Computed values

* DyPdCu3Au (R3m): hybrid DFT (HSE06) (remark: another spin order may be lower) magnetic moment per formula unit 5.46 μB